Computed values

When α-ZnSO4 is calculated with r2SCAN, the calculated Eg is 4.84 eV. We ran LDA on PbZn4S2Se3 [R3m] and found that its directional harmonic mean hole mass ⟨1/mh*⟩⁻¹ is 0.358 m₀. When Sc2FeRh9 [P4/mmm] is calculated with r2SCAN, the main component Vzz of the EFG tensor at Sc is 0.00 ×10²¹ V/m², the main component Vzz of the EFG tensor at Fe is 0.26 ×10²¹ V/m² and the EFG asymmetry parameter η at the Fe site is 0.00. When ZnTeO4 [Pbcn, #60] is calculated with r2SCAN, the highest polar LO phonon frequency is 784 1/cm. We ran r2SCAN+rVV10 on Fr5AgPoO2 [P4/mmm, #123] and found that its convex hull distance ΔE_hull is 12 meV/atom, its ρ is 6.61 g/cm^3 and its formation energy with SOC is -1.027 eV atom⁻¹. We ran r2SCAN on SnSi2O6 [C2/c, #15] and found that its shear elastic modulus is 56 GPa and its Young's modulus is 140 GPa. When TaZn2Al [P4/mmm, #123] is calculated with r2SCAN, the main component Vzz of the EFG tensor at Ta is -1.65 ×10²¹ V/m², the EFG asymmetry parameter η at the Ta site is 0.00, the abs(CQ) for Ta is 126 MHz, the highest Ta NQR frequency is 27.1 MHz, the main component Vzz of the EFG tensor at Zn is 6.33 ×10²¹ V/m² and the EFG asymmetry parameter η at the Zn site is 0.09. When EuHfGe2O7 [C2, #5] is calculated with r2SCAN, the calculated Eg (with SOC) is 0.00 eV.